Calculations on AlGa3O6 (space group P-1) with r2SCAN meta-GGA yield a Frohlich mass (hole) of 4.6 m_e and a Frohlich mass (electron) of 0.31 m_e.